When a sheet of 2H-SnS2 [P-3m1] (2 layers) is calculated with PBE+D3(BJ), the CBM depth below vacuum is 5.20 eV. Measurements on SnS2 (P-3m1) find a surface electron affinity of 4.24 eV.
We ran r²SCAN on the (11-20) surface plane of trigonal GaIn2P2Sb [P3m1] (4.3 Å slab) and found that its CBM depth below vacuum is 3.64 eV.
We ran PBE+rVV10L on neutral V(Mo) in a sheet of W2MoS6 (36-atom supercell) and found that its CBM depth below vacuum is 5.43 eV.
When the (010) surface plane of orthorhombic lead(II) chloride (9.0 Å slab) is calculated with GGA-PBEsol, the CBM depth below vacuum is 3.54 eV.